DFT results

compound & symmetry & functional & result \\
\hline
U$_2$Tl$_2$O$_7$ & Imma & r²SCAN & hull distance 0.0 meV/atom; cohesive energy 5.85 eV/atom; volumetric mass density 8.55 g/cm3; formation energy E$_f$ calculated with spin–orbit coupling (SOC) -2.674 eV/atom \\
strontium manganite (SrMnO$_3$) & P6$_3$mc & r2SCAN+U & hull distance 49 meV/atom; volumetric mass density 5.02 g/cm3 \\
GaCuLaSrO$_5$ & Cm & r²SCAN & hull distance 10 meV/atom; cohesive energy 5.47 eV/atom; volumetric mass density 5.99 g/cm3 \\
SnGe2As3 & C2/m & r2SCAN+rVV10 & hull distance 30 meV/atom; cohesive energy 3.50 eV/atom; volumetric mass density 5.38 g/cm3; formation energy E$_f$ calculated with spin–orbit coupling (SOC) -0.038 eV/atom \\